Q: What does r2SCAN+U give for CdMnO₆Te (space group P-31c, trigonal)?
A: The total magnetic moment per formula unit is 3.00 μB.

Q: What does r2SCAN+U give for F₂K₃Np₂O₅ (space group Cmcm, orthorhombic)?
A: The net magnetic moment is 1.00 μB per formula unit.

Q: What does HSE give for Cd₃Se₂Te (space group Imm2, orthorhombic)?
A: The magnetic moment is 0.00 μB/formula unit.

Q: What does GGA-PBE give for NbMo₂ReS₈ (niobium molybdenum rhenium sulfide) (space group P3m1, trigonal)?
A: The net moment per formula unit is 0.21 μB.

Task: estimate the r²SCAN result for VMo₂O₆ (vanadium molybdenum oxide) (space group P4₂/mnm, tetragonal).
Answer: total magnetic moment 0.00 μB per formula unit

Task: estimate the HSE result for intermetallic Ti₃Ir (space group Fm-3m, cubic) (remark: not the ground state).
Answer: total spin moment 3.04 μB per formula unit

Task: estimate the r²SCAN result for Ta2Mn3Ge (space group P-3m1).
Answer: magnetic moment per formula unit 1.00 μB

Q: What does r²SCAN give for Cs2K3Ti2F13 (space group Cm)?
A: The total magnetic moment is 0.00 μB/formula unit.

Task: estimate the r2SCAN+U result for Y₂MoO₅ (yttrium molybdenum oxide) (space group Pnma, orthorhombic) (remark: the magnetic order is undecided).
Answer: magnetic moment 2.0 μB per formula unit

Q: What does HSE give for K15Zr8ClO24 (space group P1)?
A: The net magnetic moment per formula unit is 0.00 μB.

Task: estimate the r²SCAN result for intermetallic Cs₃SrTlSn₃ (space group P2₁/m, monoclinic).
Answer: total magnetic moment 0.00 μB per formula unit

Task: estimate the r²SCAN result for Ca2FeNi3P4 (space group P-4m2) (remark: not the ground state).
Answer: magnetic moment per formula unit 2.52 μB